Computed values

Formula  Space group  Theory  Remark  Result
SrPdTeO6  P312  DFT (r2SCAN)  -  m_e* in the ab plane 2.2 m_e; electron mass parallel to the c-axis 6.7 m_e
SnIn₂MgAs₄  I-42m  r²SCAN+SOC  The undoped crystal's own electrons and holes change the coefficient by 10 μV/K or more up to 10¹⁸ per cm³ at 600 K and up to 10¹⁹ at 900 K, and the second set's often at heavier doping and lower temperature too. Those values hang on the gap, and on giving electrons and holes the same relaxation time. r2SCAN usually makes a gap too narrow. HSE06 gives these bands a gap of 0.85 eV  intrinsic S at T = 300 K (DOS scattering model) -922 μV K⁻¹; intrinsic S at T = 600 K (DOS scattering model) -442 μV K⁻¹; intrinsic S at T = 900 K (DOS scattering model) -281 μV K⁻¹
double perovskite lanthanum zinc titanate  -  DFT (r2SCAN)  -  11 component of the elastic stiffness tensor in Voigt notation 285 GPa; 12 component of the elastic stiffness tensor in Voigt notation 118 GPa; 13 component of the elastic stiffness tensor in Voigt notation 136 GPa; 22 component of the elastic stiffness tensor in Voigt notation 220 GPa; 23 component of the elastic stiffness tensor in Voigt notation 119 GPa; 33 component of the elastic stiffness tensor in Voigt notation 252 GPa
C₁₆H₂₂N₈O  C2  r²SCAN+rVV10  -  formation energy per atom -0.13 eV atom⁻¹